Simulation summary

When Sr4TeSe3 in P4/mmm is calculated with r2SCAN, the volume of the unit cell is 262.0 Å³ and the number of formula units Z is 1.